A (110)-oriented surface of Ba2Se3 [I41md] (10.7 Å thick) was studied in HISS+SOC, where its computed direct band gap equals 2.352 eV.